KF₄ [P4/mbm, No. 127] was studied in DFT (r2SCAN), where its conduction-band effective mass equals 1.80 m₀.